According to HSE06 + spin-orbit coupling, electrons in arsenopyrite-type RhP2 (P21/c) has a peak relaxation-time-normalized power factor at 300 K with S at least 100 μV K⁻¹ in absolute value of 16 ×10¹⁰ W/(m K² s). According to r²SCAN + spin-orbit coupling, electrons in Mg4CdS5 (I-4m2) has a peak τ-scaled power factor σS²/τ at 300 K of 2.2 ×10¹⁰ W/(m K² s), a peak τ-scaled power factor σS²/τ at 600 K of 5.6 ×10¹⁰ W/(m K² s) and a peak τ-scaled power factor σS²/τ at 900 K of 9.0 ×10¹⁰ W/(m K² s). At the HSE06 + spin-orbit coupling level, hole transport in SrThBr6 (Pmma) shows a peak τ-scaled power factor σS²/τ at 300 K of 4.2 ×10¹⁰ W/(m K² s), a peak τ-scaled power factor σS²/τ at 600 K of 9.0 ×10¹⁰ W/(m K² s) and a peak τ-scaled power factor σS²/τ at 900 K of 12 ×10¹⁰ W/(m K² s). According to r²SCAN + spin-orbit coupling, hole transport in TeSe2 (C2) (remark: The undoped crystal's own electrons and holes change the coefficient by 10 μV/K or more up to 10¹⁹ per cm³ at 900 K, and the second set's often at heavier doping and lower temperature too. Those values hang on the gap, and on giving electrons and holes the same relaxation time. r2SCAN usually makes a gap too narrow. HSE06 gives these bands a gap of 1.05 eV) has a peak τ-scaled power factor σS²/τ at 300 K of 32 ×10¹⁰ W/(m K² s), a peak τ-scaled power factor σS²/τ at 600 K of 76 ×10¹⁰ W/(m K² s) and a peak τ-scaled power factor σS²/τ at 900 K of 120 ×10¹⁰ W/(m K² s). At the r²SCAN + spin-orbit coupling level, electrons in PbZrO3 (R-3c) shows a peak τ-scaled power factor σS²/τ at 300 K of 12 ×10¹⁰ W/(m K² s), a peak τ-scaled power factor σS²/τ at 600 K of 35 ×10¹⁰ W/(m K² s) and a peak τ-scaled power factor σS²/τ at 900 K of 57 ×10¹⁰ W/(m K² s). At the HSE06 + spin-orbit coupling level, conduction electrons in TlAlSe2 (I4/mcm) shows a peak relaxation-time-normalized power factor at 300 K with S at least 100 μV K⁻¹ in absolute value of 2.6 ×10¹⁰ W/(m K² s), a peak relaxation-time-normalized power factor at 600 K with S at least 100 μV K⁻¹ in absolute value of 8.5 ×10¹⁰ W/(m K² s) and a peak relaxation-time-normalized power factor at 900 K with S at least 100 μV K⁻¹ in absolute value of 19 ×10¹⁰ W/(m K² s). According to HSE06 + spin-orbit coupling, hole transport in chalcopyrite MgSnAs2 (I-42d) has a peak relaxation-time-normalized power factor at 300 K with S at least 100 μV K⁻¹ in absolute value of 7.1 ×10¹⁰ W/(m K² s) and a peak relaxation-time-normalized power factor at 600 K with S at least 100 μV K⁻¹ in absolute value of 27 ×10¹⁰ W/(m K² s). At the r²SCAN + spin-orbit coupling level, hole transport in Sr2GeF8 (C2/m) shows a peak τ-scaled power factor σS²/τ at 300 K of 14 ×10¹⁰ W/(m K² s), a peak τ-scaled power factor σS²/τ at 600 K of 15 ×10¹⁰ W/(m K² s) and a peak τ-scaled power factor σS²/τ at 900 K of 16 ×10¹⁰ W/(m K² s).